Computed values

| Compound | Method | Remark | Interface separation energy [J m⁻²] |
|---|---|---|---|
| orthorhombic Mo$_2$C (010) deposited on c-BN (110) | r2SCAN+rVV10 | this method failed a lab check: work of separation | 2.39 |